Simulation summary

Sr2CdWO6 (P2_1/c, No. 14) was studied in DFT (r2SCAN), where its Pugh ratio (K/G) equals 2.47, its vl equals 5.52 km s⁻¹, its transverse sound velocity equals 2.83 km s⁻¹, its Debye sound velocity vD equals 3.17 km s⁻¹, its Debye temperature (ΘD) equals 395 K and its minimum lattice thermal conductivity equals 1.1 W/(m·K).

fluorite-type strontium bromide was studied in revPBE0, where its lowest zone-centre optic mode frequency (negative when imaginary) equals 92.07 1/cm.